DFT results

DFT-r2SCAN predicts that tetragonal Na5Ho4Si4O16F (I-4) has a volume of 11.8 Å³ per atom.
DFT-r2SCAN predicts that tetragonal Ti2Rh2In (P4/mbm) has a shear modulus of 54.5 GPa, a Young's modulus of 147 GPa, a Poisson ratio of 0.35, a density of 8.50 g/cm³, a hydrostatic bulk modulus of 165 GPa and a universal anisotropy index of 0.19.
PBEsol with spin–orbit coupling predicts that tetragonal Hf2Al (I4/mcm) has a plasma energy of 3.5 eV, a root mean square Fermi speed of 0.32 ×10⁶ m/s, a coupling weighted logarithmic mean phonon energy of 11 meV, a coupling weighted root mean square phonon energy of 16 meV, a lambda times mean square phonon energy of 140 meV² and a phonon energy below which half of lambda lies of 10 meV.
DFT-r2SCAN predicts that InP3 deposited on AlGaN2(0001) has an interface energy of 1.47 J/m².